Computed values

Within LDA (VWN), Zr2Ag (I4/mmm) (+0.75% biaxial strain in the (001) plane) is found to have an electronic DOS in a window of about ±0.2 eV centered on the Fermi energy of 0.608 states/eV per atom and a Fermi velocity averaged over the Fermi surface of 4.178 10⁵ m/s.
Within PBE+SOC, Ti2InC MAX phase is found to have an electronic DOS in a window of about ±0.2 eV centered on the Fermi energy of 0.310 states/eV per atom.
A freestanding sheet of cobalt ditelluride (two layers, turned 180°, Te over Te) was studied in r²SCAN, where its electronic DOS in a window of about ±0.2 eV centered on the Fermi energy equals 0.513 states/eV per atom.
Within r²SCAN, bcc elemental tantalum (at 4.5 GPa) is found to have an electronic DOS in a window of about ±0.2 eV centered on the Fermi energy of 1.224 states/eV per atom, a Fermi velocity averaged over the Fermi surface of 6.352 10⁵ m/s, an orientationally averaged unscreened plasma frequency of 9.091 eV and a (ρλ)_avg over directions of 4.224 10⁻¹⁶ Ω m². Measurements on Ta (Im-3m) at ambient pressure find a plasma energy of 6.2 eV.
A15 trimolybdenum silicide was studied in LDA (remark: doubtful), where its electronic DOS in a window of about ±0.2 eV centered on the Fermi energy equals 0.485 states/eV per atom.
Within PBEsol, MoOs (P-6m2) is found to have an electronic DOS in a window of about ±0.2 eV centered on the Fermi energy of 0.829 states/eV per atom and a Fermi velocity averaged over the Fermi surface of 4.961 10⁵ m/s.
Within r²SCAN, CsCl-type MgRh is found to have an electronic DOS in a window of about ±0.2 eV centered on the Fermi energy of 0.489 states/eV per atom, a Fermi velocity averaged over the Fermi surface of 7.413 10⁵ m/s, an orientationally averaged unscreened plasma frequency of 7.207 eV and a (ρλ)_avg over directions of 7.725 10⁻¹⁶ Ω m².
CrB-type calcium monosilicide was studied in PBE, where its electronic DOS in a window of about ±0.2 eV centered on the Fermi energy equals 0.452 states/eV per atom and its Fermi velocity averaged over the Fermi surface equals 3.734 10⁵ m/s.
TiWMoC2 (R3m) was studied in r²SCAN+SOC, where its electronic DOS in a window of about ±0.2 eV centered on the Fermi energy equals 0.654 states/eV per atom.
VMoN2 (Imm2) was studied in r²SCAN, where its electronic DOS in a window of about ±0.2 eV centered on the Fermi energy equals 0.477 states/eV per atom, its Fermi velocity averaged over the Fermi surface equals 4.040 10⁵ m/s, its VRH shear modulus G equals 239.0 GPa, its Young's modulus E in the Hill approximation equals 588.5 GPa, its Poisson's ratio from the Hill-averaged bulk and shear moduli equals 0.231 and its v_L (polycrystal) equals 9.357 km/s.
Ta2RuCu (I4/mmm) was studied in LDA, where its electronic DOS in a window of about ±0.2 eV centered on the Fermi energy equals 0.704 states/eV per atom and its Fermi velocity averaged over the Fermi surface equals 4.779 10⁵ m/s.
Within revPBE, HfNbC2 (P4/mmm) is found to have an electronic DOS in a window of about ±0.2 eV centered on the Fermi energy of 0.305 states/eV per atom and a Fermi velocity averaged over the Fermi surface of 6.935 10⁵ m/s.